Computed values

r2SCAN+rVV10 predicts that SrCaBrClF2 (space group P4mm, #99) has a unit cell volume (Z = 1) of 115.1 Å³. DFT (r2SCAN) gives TiNi4Al5 (space group P4/mmm, #123) a unit cell volume of 125.7 Å³, a number of formula units Z of 1 and a volume per atom of 12.57 Å³. MACE-MPA-0 (machine-learned potential) predicts that W2Ir3Ru3 (space group P-3m1, #164) has a volume of the conventional unit cell of 234.2 Å³ and a number of formula units Z of 2. DFT (r2SCAN) predicts that Pt3CuSn4 (space group P-3m1, #164) has a unit cell volume of 159.1 Å³ and a number of formula units Z of 1. PBEsol+D3(BJ) gives B1 RbCl a unit cell volume (Z = 4) of 262.5 Å³. PET-MAD-S 1.6 (machine-learned potential) gives γ-CsPbI3 a cell volume (Z = 4) of 922.2 Å³. DFT (r2SCAN) gives GdTaB4 (space group P6/mmm) a cell volume V (Z = 2) of 126.4 Å³. DFT (r2SCAN) gives Sc4PdPt2Ag (space group R-3m) a cell volume (hexagonal axes, 24 atoms) of 436.1 Å³. DFT (r2SCAN) predicts that rocksalt PbSe has a volume of the unit cell of 235.8 Å³ and a number of atoms in the cell of 8. DFT (PBE) gives RuAl (space group R-3m, #166) a cell volume V (hexagonal axes) of 81.30 Å³ and a number of atoms in the cell of 6. TPSS predicts that PbTe (space group Pm-3m) has a conventional cell volume of 62.43 Å³ and a number of atoms in the cell of 2. SevenNet-0 (machine-learned potential) gives scheelite-type PbWO4 a conventional cell volume (Z = 4) of 378.1 Å³ and a volume per atom of 15.75 Å³. DFT (LDA) gives SrIr2 (space group Fd-3m, #227) a unit-cell volume of 435.9 Å³ and a number of formula units Z of 8. DFT (PBEsol) gives Pd8Au3 (space group C2/m, #12) a unit-cell volume (Z = 2) of 334.2 Å³. DFT (PBE) predicts that Ru2TaSi (space group I4/mmm) has a unit cell volume (8 atoms) of 115.6 Å³. HSE06+D3(BJ) gives TaSnS3Te (space group P3m1) a unit cell volume of 126.6 Å³ and a number of atoms in the cell of 6. DFT (LDA) gives HgZnS2 (space group R3m, #160) a cell volume (hexagonal axes, 12 atoms) of 256.9 Å³. r2SCAN+rVV10 predicts that CsNaHgS2 (space group Cmme, #67) has a unit-cell volume (20 atoms) of 590.6 Å³ and a volume per atom of 29.53 Å³. DFT (r2SCAN) gives Er3Ni4Ge4 (space group Immm, #71) a unit cell volume of 356.6 Å³ and a number of formula units Z of 2. DFT (LDA) gives Rb2Ra2O3 (space group C2/m, #12) a conventional cell volume (14 atoms) of 350.2 Å³ and a volume per atom of 25.01 Å³. DFT (r2SCAN) predicts that TaNbMo2As8 (space group Cm, #8) has a volume of the conventional unit cell of 421.5 Å³ and a number of atoms in the cell of 24. DFT (r2SCAN) predicts that BaZn2Si2 (space group I4/mmm, #139) has a unit cell volume (10 atoms) of 204.3 Å³. DFT (r2SCAN) gives K2HfIrO6 (space group Fm-3m, #225) a volume of the unit cell (Z = 4) of 509.6 Å³. DFT (PBEsol) gives CoSi2 (space group C2/m) a conventional cell volume of 147.9 Å³ and a number of formula units Z of 4. DFT (r2SCAN) gives CdSnSCl2 (space group Cmcm, #63) a unit cell volume of 514.4 Å³ and a number of atoms in the cell of 20. vdW-DF-cx gives TlSe-type InGaSe2 a unit cell volume of 395.6 Å³ and a number of formula units Z of 4. DFT (PBEsol) gives Ti5Mn4Cu (space group P4/mmm, #123) a volume of the unit cell of 130.0 Å³ and a number of atoms in the cell of 10. DFT (r2SCAN) gives Li3LaSb2 (space group P-3m1, #164) a volume of the conventional unit cell of 139.4 Å³, a number of formula units Z of 1 and a volume per atom of 23.24 Å³. DFT (r2SCAN) predicts that Ti2RuRh (space group Fm-3m, #225) has a unit-cell volume (Z = 4) of 233.4 Å³ and a volume per atom of 14.59 Å³. DFT (r2SCAN) gives ZrIrSb (space group P-42m) a volume of the unit cell (12 atoms) of 260.1 Å³. DFT (PBEsol) gives chalcopyrite MnGeAs2 a conventional cell volume of 358.9 Å³ and a number of atoms in the cell of 16. r2SCAN+rVV10 predicts that Tl2ThTe3 (space group Fddd, #70) has a cell volume V of 3539 Å³ and a number of formula units Z of 16.